Crystal; Space group; Method; Cell volume V [Å³]; Number of atoms in the cell; Volume per atom [Å³]
intermetallic BaAgPdZn2; F222, no. 22; PBEsol; 424.5; 20; 21.23